Computed values

NiIrCl5 in C2/m was studied in r²SCAN+U+rVV10, where its unit cell volume equals 598.6 Å³ and its number of formula units Z equals 4. MgLa2Zn3 in P4/mmm was studied in SevenNet-0 (machine-learned potential), where its unit cell volume equals 141.8 Å³ and its number of formula units Z equals 1. Within r²SCAN, CrB-type calcium monosilicide is found to have a unit cell volume of 189.6 Å³, a number of formula units Z of 4 and a volume per atom of 23.70 Å³. CdInGa4 in I-4m2 was studied in PBEsol, where its unit cell volume equals 244.6 Å³, its number of formula units Z equals 2 and its volume per atom equals 20.38 Å³. Within PBEsol, Cd5ZnS5Se in Cm is found to have a unit cell volume of 584.1 Å³ and a number of formula units Z of 2. Within r²SCAN, CuSbOS in P4/nmm is found to have a unit cell volume (8 atoms) of 121.3 Å³. Within r²SCAN+D4, Te3SO12 in P-1 is found to have a unit cell volume (Z = 2) of 385.6 Å³. Within r²SCAN+rVV10, Hf2SnS3Se3 in R3 is found to have a unit cell volume (hexagonal axes, Z = 3) of 660.2 Å³. CsBiHf2O6 in Pmc21 was studied in PBEsol, where its unit cell volume equals 292.2 Å³, its number of atoms in the cell equals 20 and its volume per atom equals 14.61 Å³. perovskite PrCoO3 in Pnma was studied in PBE, where its unit cell volume equals 224.6 Å³, its number of atoms in the cell equals 20 and its volume per atom equals 11.23 Å³. Within PET-OMAD-S (machine-learned potential), alpha-sodium azide is found to have a unit cell volume (8 atoms) of 116.7 Å³. Sc2PtAu in Pmc21 was studied in r²SCAN, where its unit cell volume equals 154.3 Å³ and its number of formula units Z equals 2. Nb2S3Se in P3m1 was studied in PBE+D3(BJ), where its unit cell volume equals 116.1 Å³ and its number of formula units Z equals 1. Within r²SCAN+rVV10, ZnZrNb2O8 in P2 is found to have a unit cell volume of 138.5 Å³, a number of atoms in the cell of 12 and a volume per atom of 11.54 Å³. Within PET-MAD-S 1.6+D3(BJ) (machine-learned potential), double perovskite Cs2NaLuBr6 is found to have a unit cell volume (40 atoms) of 1374 Å³. NaTlSr2I6 in R3 was studied in r²SCAN+rVV10, where its unit cell volume (hexagonal axes) equals 1322 Å³ and its number of atoms in the cell equals 30. BaZn4O5 in I4/mcm was studied in r²SCAN, where its unit cell volume (40 atoms) equals 614.4 Å³. O in P42/mnm was studied in LDA, where its unit cell volume equals 48.85 Å³ and its number of atoms in the cell equals 4. Within EAM (force field), Co3PtPd8Ni4 in R3m is found to have a unit cell volume (hexagonal axes, 48 atoms) of 643.2 Å³. WFe2Al in I4/mmm was studied in PET-OMat-S (machine-learned potential) (remark: doubtful), where its unit cell volume (8 atoms) equals 99.96 Å³. monosodium cyanamide in Pbcm was studied in PBE0, where its unit cell volume (Z = 4) equals 240.0 Å³ and its volume per atom equals 12.00 Å³. Li4Mg3Hg2 in R3 was studied in r²SCAN, where its unit cell volume (hexagonal axes) equals 512.2 Å³ and its number of atoms in the cell equals 27. MgCd3 in R-3m was studied in r²SCAN, where its unit cell volume (hexagonal axes) equals 260.5 Å³, its number of formula units Z equals 3 and its volume per atom equals 21.71 Å³. La3As2Sb in P-3m1 was studied in r²SCAN, where its unit cell volume equals 189.3 Å³, its number of formula units Z equals 1 and its volume per atom equals 31.55 Å³. NiPd3Te4Se4 in P3m1 was studied in r²SCAN+rVV10, where its unit cell volume equals 257.6 Å³ and its number of atoms in the cell equals 12. KCuSe in P63/mmc was studied in HSE06, where its unit cell volume equals 148.0 Å³, its number of formula units Z equals 2 and its volume per atom equals 24.67 Å³. CaCuSb in P4/nmm was studied in HSE06, where its unit cell volume equals 139.3 Å³ and its number of formula units Z equals 2. BNI in Cmc21 was studied in rev-vdW-DF2, where its unit cell volume (Z = 16) equals 961.9 Å³. Ta6CuAu in P4/mmm was studied in PET-OMAD-S (machine-learned potential), where its unit cell volume (16 atoms) equals 269.0 Å³ and its volume per atom equals 16.81 Å³. Within PET-OMAD-S (machine-learned potential), BAl3P2As2 in P3m1 is found to have a unit cell volume of 154.9 Å³ and a number of atoms in the cell of 8. titanium(IV) phosphide in I-43d was studied in r²SCAN, where its unit cell volume (28 atoms) equals 415.8 Å³. Within r²SCAN+D3, pentaniobium trisilicide in I4/mcm is found to have a unit cell volume of 507.5 Å³, a number of formula units Z of 4 and a volume per atom of 15.86 Å³.